Calculated properties

formula	symmetry	theory	bulk modulus [GPa]
Ir2S3	R-3c	r²SCAN	181
PtY₂Si₃	P6/mmm	r²SCAN	117